## W-Ru-Co-Cu compound WRuCoCu (Pmmm)
r2SCAN results
density: 13.34 g/cm³
mean distance to the nearest neighbour: 2.578 Å
lattice constant a: 3.442 Å
lattice constant b: 3.838 Å
lattice constant c: 3.839 Å
mean distance from the Cu site to its 12 nearest neighbours: 2.623 Å

## Na2TlCrCl8 (P2/m)
r²SCAN+U+rVV10 results
electron density of states mass: 0.61 m_e
effective density of conduction states at 300 K: 1.2e+19 per cm³
distance to the next conduction band of its spin: 2.31 eV
distance to the conduction bottom of the other spin: 0.30 eV
hole mass: 6.0 m_e
hole density of states mass: 6.7 m_e